Simulation summary

crystal, symmetry, theory, result
SbAlO₃, "R3m, no. 160", PBEsol, conventional cell volume (hexagonal axes) 168.3 Å³; number of formula units Z 3
V₂AlC MAX phase, -, PBEsol, unit cell volume 93.45 Å³; number of atoms in the cell 8; volume per atom 11.68 Å³